Simulation summary

| Formula | Symmetry | Theory | Threshold energy for direct absorption of 1 per micrometer [eV] | Computed blueshift of the absorption onset from the bandgap [eV] | Threshold energy for direct absorption of 10 per micrometer [eV] | α at 589 nm (direct transitions only) [per μm] | Ideal solar cell efficiency for a 0.5 μm thick absorber with direct absorption only [%] |
|---|---|---|---|---|---|---|---|
| PbV2Cl6 | P-31m | r2SCAN+U+rVV10 shifted to the HSE06 gap | 3.51 | 0.13 | 3.79 | 0.00 | 1.2 |